Calculated properties

formula  symmetry  functional  result
hexagonal CuKSe  P6<sub>3</sub>/mmc  HSE  unit cell volume 148.6 Å³; number of formula units Z 2; volume per atom 24.76 Å³
tetragonal ruthenium(VIII) oxide  I-42m  r2SCAN+D3(BJ)  volume of the unit cell 150.4 Å³; number of atoms in the cell 10